Calculated properties

When interstitial silicon diffusion in anatase TiO2 (4+ charge state) is calculated with r2SCAN (remark: this method missed its lab check), the migration energy Em for 3D transport is 1.72 eV.